First-principles data

Crystal	Space group	Method	Absorption of a small sphere in water (400 to 700 nm) [μm²/μm³]	Absorption of a small sphere in water (700 to 1350 nm) [μm²/μm³]
Bi4 F1 La4 O3 S8	I-42m, No. 121	r2SCAN+rVV10	11	8.3
Ca3 Ni4 Sn4	I-43m, No. 217	r2SCAN	17	5.3
Ga1 Ge1 Rh4 Sc2	P4/mmm, No. 123	r2SCAN	12	4.7
Be1 Pa1 Pt1	P6_3/mmc, No. 194	r2SCAN	13	4.0
Au3 La2 Pt1	Pmm2, No. 25	r2SCAN	19	8.3
La2Ag3ZnSn4	P-4m2	r2SCAN	14	5.1
Ce2N2H	P-3m1	r2SCAN	6.3	0.98
NbZn3Ga3	R-3m	r2SCAN	10	9.3
NiIn3	Cmcm	r2SCAN	9.3	2.9
Au1 Ga5 Sc6	Cmmm, No. 65	r2SCAN	15	4.2
CsCl-type GdAg	Pm-3m, No. 221	r2SCAN	28	6.9
Ca1 Pd4 Y1	F-43m, No. 216	r2SCAN	18	5.1